Zn2Rh3Y in #191 | r2SCAN meta-GGA | cell volume V (6 atoms) 99.30 Å³
sodium ozonide (NaO3) in #4 | HSE06 hybrid DFT (remark: doubtful: it relaxed to a cell whose proportions differ from the given one's by over 8%) | volume of the unit cell (8 atoms) 108.5 Å³ | volume per atom 13.56 Å³
lanthanum orthoarsenate (LaAsO4) in #141 | PBE+D3(BJ) | unit cell volume (24 atoms) 367.6 Å³
ZnAg2GeS2Se2 in #42 | HSE06 hybrid DFT | unit cell volume 747.5 Å³ | number of atoms in the cell 32
AuPdCrV in #119 | r2SCAN meta-GGA | unit-cell volume 121.4 Å³ | number of atoms in the cell 8 | volume per atom 15.18 Å³
CuAu-ordered InGaSb2 in P-4m2 | DFT (PBE) | volume of the conventional unit cell 132.8 Å³ | number of formula units Z 1
CsFeO2 in I-42d | DFT (PBE) | cell volume V (16 atoms) 299.4 Å³
Pd2SiGe in #4 | DFT (PBE) | volume of the conventional unit cell 126.2 Å³ | number of formula units Z 2
Zn4Au4Cu in #139 | r2SCAN meta-GGA | unit cell volume 274.5 Å³ | number of formula units Z 2 | volume per atom 15.25 Å³
Sn2Pb4ZnMgSe4S4 in #6 | PET-MAD-S 1.6 (machine-learned potential) | volume of the conventional unit cell 424.6 Å³ | number of formula units Z 1
Fe3SnSb2 in Cmmm | DFT (PBEsol) | conventional cell volume (Z = 2) 202.8 Å³ | volume per atom 16.90 Å³
CaBa3 in #221 | DFT (PBEsol) | unit cell volume 192.1 Å³ | number of formula units Z 1
GaAlS3 in Cc | r2SCAN meta-GGA | unit cell volume 439.2 Å³ | number of atoms in the cell 20
Heusler InCu2Sc in #225 | r²SCAN+rVV10 | volume of the conventional unit cell (16 atoms) 254.6 Å³
monoclinic dilithium carbonate | PET-OMat (a learned potential that was trained on PBE), at its own relaxed structure and not DFT's | cell volume (Z = 4) 242.9 Å³ | volume per atom 10.12 Å³
AuNiNb6 in #200 | r2SCAN meta-GGA | volume of the conventional unit cell 136.4 Å³ | number of formula units Z 1 | volume per atom 17.05 Å³
TaNb7Pt4 in I4mm | PET-OMat-S (machine-learned potential) | unit cell volume (24 atoms) 421.2 Å³
PdLi in #187 | PET-OMAD-S (machine-learned potential) | cell volume V (Z = 1) 26.96 Å³
CoCd6 in #148 | SevenNet-l3i5 (machine-learned potential) | cell volume V (hexagonal axes) 421.1 Å³ | number of atoms in the cell 21 | volume per atom 20.05 Å³
Al2Ge2O7 in #15 | r2SCAN meta-GGA | cell volume V (Z = 4) 505.1 Å³
BaAu3Bi3 in Pmmn | r2SCAN meta-GGA | cell volume 393.7 Å³ | number of atoms in the cell 14
HgNaF4 in #119 | HSE06 hybrid DFT | unit cell volume (12 atoms) 200.5 Å³ | volume per atom 16.71 Å³
Al7GaN8 in #65 | DFT (PBEsol) | volume of the unit cell 269.5 Å³ | number of formula units Z 2
Al2Co3Mo3 in #155 | N12 | volume of the unit cell (hexagonal axes, Z = 3) 315.3 Å³ | volume per atom 13.14 Å³